Calculated properties

C₁₆H₁₂ (P2₁/c) was studied in r2SCAN+rVV10, where its ΔEf equals 0.11 eV atom⁻¹.
Within r2SCAN+rVV10, C₆H₄N₂S₄ (P2₁/c) is found to have a ΔEf of 0.21 eV atom⁻¹.
Within PET-OMat-S (machine-learned potential), AgAl₃Bi₂Se₂ (P-4m2) is found to have a ΔEf of -0.19 eV atom⁻¹.
Hf₃Zr₂TiPd₆ (Cmm2) was studied in r²SCAN, where its ΔEf equals -0.61 eV atom⁻¹.
Sr2AgZn6Al (C2/m) was studied in r²SCAN, where its ΔEf equals -0.19 eV atom⁻¹.
Pd3Cu2Ag2 (C2/m) was studied in r²SCAN, where its ΔEf equals -0.06 eV atom⁻¹.
Cs₂PbClBr₅ (I4mm) was studied in PET-OMat-S (machine-learned potential), where its ΔEf equals -1.32 eV atom⁻¹.
Within r²SCAN, Mg2TeSe (P4/mmm) is found to have a ΔEf of -1.17 eV atom⁻¹.
Within MACE-MPA-0+D3(BJ) (machine-learned potential), Al₂ZnSnN₄ (Pm) is found to have a ΔEf of -0.76 eV atom⁻¹.
Within r²SCAN, Sn₃SbAs₄ (Cmmm) is found to have a ΔEf of -0.01 eV atom⁻¹.
Cu₂MgSnS₂Se₂ (C2) was studied in PET-OMAD-S (machine-learned potential), where its ΔEf equals -0.56 eV atom⁻¹.
VMo₃B₄ (Cmc2₁) (Cmc21 ordering, 40% unlike pairs) was studied in r²SCAN, where its ΔEf equals -0.60 eV atom⁻¹.
Within HSEsol, FeGe2 (I4/mcm) is found to have a ΔEf of 0.04 eV atom⁻¹.
Fe₂N (P-1) was studied in r²SCAN, where its ΔEf equals -0.02 eV atom⁻¹. Measurements on Fe2N (phase not stated) find a formation enthalpy of -0.0131 eV/atom (298 K).
Within r²SCAN, VMn₃Co₄ (I4/mmm) is found to have a ΔEf of -0.22 eV atom⁻¹.
Ca₂AgZn₄Al₃ (P-4m2) was studied in r²SCAN, where its ΔEf equals -0.25 eV atom⁻¹.